Simulation summary

formula; symmetry; functional; result
Cu3Al4PaO12; Im-3, no. 204; r²SCAN; "unit cell volume 367.2 Å³; number of atoms in the cell 40; volume per atom 9.180 Å³"
Zr2TaNbGe2; Immm; SevenNet-l3i5 (machine-learned potential); "conventional cell volume 225.2 Å³; number of formula units Z 2"
TaMo3; Fm-3m, no. 225; GGA-PBEsol; "volume of the conventional unit cell 253.1 Å³; number of atoms in the cell 16"
KHSeO3; P-1, no. 2; GGA-PBEsol; "unit cell volume 169.2 Å³; number of atoms in the cell 12; volume per atom 14.10 Å³"